Computed values

formula  symmetry  functional  result
La₂(Te₂O₄)(SO₄)₂  P2₁/c, #14  r2SCAN+rVV10  unit-cell volume (Z = 2) 554.0 Å³; volume per atom 15.39 Å³
tetragonal perovskite lead titanate  -  PBEsol  cell volume V (Z = 1) 63.17 Å³; volume per atom 12.63 Å³